DFT results

Task: estimate the r²SCAN result for ScTiAl [P63/mmc].
Answer: μ_0M_s 0.37 T and degree of spin polarisation at the Fermi energy 12 %

Task: estimate the HSE result for AlInPAs [#160].
Answer: calculated bandgap 1.98 eV

Q: What does r2SCAN+U give for A-site-ordered perovskite Fe$_{4}$Cu$_{3}$LuO$_{12}$?
A: The elastic shear modulus is 100 GPa, the E is 260 GPa, the Poisson's ratio (μ) is 0.30, the mass density is 6.53 g/cm3, the bulk modulus is 213 GPa and the Ranganathan–Ostoja-Starzewski anisotropy index is 0.00.

Task: estimate the r2SCAN+rVV10 result for Fd-3m La2Zr2O7(110) on F-43m BN(110).
Answer: work of separation W$_{sep}$ 1.06 J/m², shortest interatomic distance across the interface 1.46 Å and interface dipole -2.21 eV

Q: What does rVV10 give for AlAsSiSe [#156] (+2% uniaxial strain along [11-20], other dimensions held)?
A: The lowest ω$_{opt}$(Γ) (< 0 if imaginary) is 66.78 cm^-1.

Q: What does GGA-PBEsol give for MnW$_{3}$ [#225]?
A: The formation enthalpy is 0.12 eV atom⁻¹.

Q: What does r²SCAN give for Ca(N$_{3}$)$_{2}$ (calcium diazide) [#70]?
A: The calculated minimum direct band gap is 3.90 eV.

Q: What does r2SCAN+U give for TmCrO3 [Pnma]?
A: The elastic stiffness constant C$_{11}$ is 388 GPa, the elastic stiffness constant C$_{12}$ is 143 GPa, the elastic stiffness constant C$_{13}$ is 173 GPa, the elastic stiffness constant C$_{22}$ is 346 GPa, the elastic stiffness constant C$_{23}$ is 124 GPa and the elastic stiffness constant C$_{33}$ is 335 GPa.